Simulation summary

[rev-vdW-DF2] TiP-type HfAs in P63/mmc: total magnetic moment per formula unit = 0.00 μB
[r2SCAN] La2HfTcO7 in C2221: total magnetic moment per formula unit = 0.00 μB
[HSE06] Cd5OS4 in I-4m2: total magnetic moment per formula unit = 0.00 μB
[r2SCAN] BaMo(PO4)2 in C2/m: total magnetic moment per formula unit = 0.00 μB
[r2SCAN+U] CaCo7F16 in I422: total magnetic moment per formula unit = 3.00 μB
[r2SCAN] Bi8CoV7O32 in P1: total magnetic moment per formula unit = 0.00 μB
[LDA] Co2B in I4/mcm: total magnetic moment per formula unit = 1.55 μB
[r2SCAN+rVV10] TlTe in R-3m: total magnetic moment per formula unit = 0.00 μB